Calculated properties

crystal	space group	functional	spectral reflectance R(λ) at 450 nm [%]	spectral reflectance R(λ) at 550 nm [%]	spectral reflectance R(λ) at 633 nm [%]	spectral reflectance R(λ) at 650 nm [%]
monoclinic CaMg₂In₈ intermetallic	No. 12	r2SCAN	84	84	85	85
tetragonal Y₂Rh₅SiB₂	No. 127	r2SCAN	44	47	47	48
tetragonal YMgPt₂ intermetallic	No. 123	r2SCAN	55	66	70	70
tetragonal Ba₂CaAu₃Sn₄ intermetallic	No. 115	r2SCAN	47	49	53	53
cubic As	No. 221	r2SCAN	94	94	93	93
CaAu6Al	P4/mmm	r2SCAN	51	68	77	77
orthorhombic Sc₅ZrNi₆ intermetallic	No. 65	r2SCAN	38	35	38	39
monoclinic PdGa₃Sn intermetallic	No. 11	r2SCAN	76	77	76	75
tetragonal lanthanum platinum arsenide LaPtAs	No. 109	r2SCAN	38	42	40	39
tetragonal Nb₄BBi₂	No. 87	r2SCAN	51	54	57	57
tetragonal YMn₄Ga₄Al₄ intermetallic	No. 139	r2SCAN	48	47	48	49
rhombohedral magnesium nickel arsenide MgNiAs	No. 166	r2SCAN	34	32	37	36
orthorhombic MgPtGa₄ intermetallic	No. 63	r2SCAN	68	70	66	66
orthorhombic Ti₆CoNi₂ intermetallic	No. 38	r2SCAN	55	52	52	51
rhombohedral gold bismuth telluride Au₂BiTe	No. 166	r2SCAN+rVV10	73	73	75	76
Heusler LiAg2Sn	Fm-3m	r2SCAN	52	39	20	21
cubic niobium gallium nitride Nb₃Ga₂N	No. 213	r2SCAN	49	51	55	55
orthorhombic MgAg₂Zn₆ intermetallic	No. 71	r2SCAN	74	71	69	71
CrAgAu6	P4/mmm	r2SCAN	53	63	74	75
rhombohedral palladium gold bismuth antimonide Pd₃AuBi₂Sb₆	No. 148	r2SCAN	66	64	63	63
Ti3Ir	Fm-3m	r2SCAN	50	56	57	56
tetragonal Sr₂Au₄Al₃Sn intermetallic	No. 115	r2SCAN	62	71	73	72
hexagonal Hf₂CBi	No. 194	r2SCAN	49	52	55	56
hexagonal Ti₃Rh₂Pd₃ intermetallic	No. 189	r2SCAN	52	50	52	53
monoclinic tantalum niobium carbide Ta₂NbC₂	No. 15	r2SCAN	49	51	52	52
orthorhombic Mo₂RhIr intermetallic	No. 25	r2SCAN	63	60	56	56
orthorhombic BaCuAl intermetallic	No. 62	r2SCAN	53	51	54	55
Ir4Zn5Ga	C2/m	r2SCAN	51	57	61	61
orthorhombic samarium iridium silicide Sm₃Ir₂Si₂	No. 63	r2SCAN	45	48	48	49
tetragonal bismuth oxide BiO₂	No. 87	r2SCAN	13	14	11	10
cubic zirconium indium boride Zr₃InB	No. 221	r2SCAN	64	51	48	48
half-Heusler MgCuBi	-	r2SCAN	62	50	44	45